Compound & Symmetry & Method & Result \\
\hline
rhombohedral FZr & R-3m & PBE+D3(BJ) & unit cell volume (hexagonal axes, Z = 6) 198.9 Å³; volume per atom 16.57 Å³ \\
Cs3Fe2Cl9 & P-3m1 & r2SCAN+rVV10 & conventional cell volume 380.5 Å³; number of formula units Z 1 \\
hexagonal AlC$_{2}$RuZr$_{4}$ & P-6m2 & PET-OMat-S (machine-learned potential) & cell volume V 132.6 Å³; number of formula units Z 1; volume per atom 16.57 Å³ \\
trigonal CdSe$_{2}$Zn & P3m1 & r2SCAN meta-GGA & unit cell volume 205.9 Å³; number of formula units Z 2 \\
monoclinic BrGaSr$_{2}$ & P2$_{1}$/m & r2SCAN+rVV10 & conventional cell volume (Z = 2) 252.2 Å³ \\
MgSnSiO5 & Amm2 & DFT (PBE) & unit cell volume (32 atoms) 368.4 Å³; volume per atom 11.51 Å³ \\
cubic K$_{2}$O$_{3}$Sn$_{2}$ & - & r2SCAN+rVV10 & volume of the unit cell (Z = 4) 567.0 Å³ \\
monoclinic S$_{2}$Se$_{2}$Sn$_{7}$Te$_{3}$ & C2/m & r2SCAN meta-GGA & unit-cell volume (28 atoms) 804.2 Å³ \\
orthorhombic AgIn$_{5}$Y$_{6}$ & Cmmm & PET-MAD-S 1.6 (machine-learned potential) & conventional cell volume 627.5 Å³; number of atoms in the cell 24 \\
tetragonal HfLiMgPd & P4/nmm & r2SCAN meta-GGA & cell volume 151.0 Å³; number of formula units Z 2 \\
orthorhombic Ca$_{4}$CuPd$_{3}$ & Pmm2 & r2SCAN meta-GGA & cell volume V 186.9 Å³; number of formula units Z 1 \\
monoclinic NbNi$_{2}$Si$_{3}$Ti$_{2}$ & Pm & vdW-DF & conventional cell volume (Z = 1) 118.4 Å³ \\
trigonal Cu$_{2}$LiP$_{2}$Sm & P-3m1 & PET-OMat-S (machine-learned potential) & unit cell volume 92.80 Å³; number of atoms in the cell 6 \\
monoclinic Ba$_{2}$GeTe$_{4}$ & P2$_{1}$/m & HSE06 hybrid DFT & unit cell volume 542.0 Å³; number of atoms in the cell 14; volume per atom 38.71 Å³ \\
monoclinic O$_{3}$W & P2$_{1}$/c & PET-OMAD-S (machine-learned potential) & unit cell volume 439.9 Å³; number of atoms in the cell 32 \\
monoclinic GeNi$_{3}$S$_{4}$ & C2 & r2SCAN meta-GGA & cell volume V 273.4 Å³; number of formula units Z 2 \\